Computed values

formula  symmetry  method  remark  result
silicon monotelluride  Cmc21  vdW-DF3-opt2  -  unit-cell volume 223.6 Å³; number of atoms in the cell 8; volume per atom 27.95 Å³
La6Ni4RuAl3Sn  P-6m2  r2SCAN  -  unit-cell volume 340.8 Å³; number of atoms in the cell 15; volume per atom 22.72 Å³
FeNbSe3  P21/m  r2SCAN+rVV10  -  unit-cell volume 219.6 Å³; number of formula units Z 2
NiAs-type IrSn  P63/mmc  PBEsol  -  unit-cell volume 76.82 Å³; number of formula units Z 2
MgZnO2  P-4m2  PET-OMat-S+D3(BJ) (machine-learned potential)  -  unit-cell volume (4 atoms) 48.06 Å³
K3Ag3SbAs  R3m  LDA  -  unit-cell volume (hexagonal axes, 24 atoms) 639.2 Å³; volume per atom 26.63 Å³
LuCrO4  I41/amd  r2SCAN  -  unit-cell volume (Z = 4) 306.0 Å³
lithium tetraselenophosphate  I-42m  PBEsol+D3(BJ)  doubtful: it relaxed to a cell whose proportions differ from the given one's by over 8%  unit-cell volume 342.0 Å³; number of formula units Z 2
V7Rh  Im-3m  r2SCAN  -  unit-cell volume (Z = 2) 210.8 Å³
NbWCo6  P-3m1  PBEsol  -  unit-cell volume 180.7 Å³; number of formula units Z 2
TiZr4  R-3m  LDA  -  unit-cell volume (hexagonal axes) 301.9 Å³; number of formula units Z 3
TlLaO2  R-3m  r2SCAN  -  unit-cell volume (hexagonal axes) 231.4 Å³; number of formula units Z 3
ZnSn3O4  P4mm  rev-vdW-DF2  -  unit-cell volume (Z = 1) 141.4 Å³
Cr6InP  Pm-3  HSEsol  -  unit-cell volume (8 atoms) 95.37 Å³
Co4SnSi7  P-43m  PBEsol  -  unit-cell volume 159.8 Å³; number of atoms in the cell 12; volume per atom 13.31 Å³
Cs2P2SO5  Imm2  PBEsol+D3(BJ)  -  unit-cell volume 423.1 Å³; number of formula units Z 2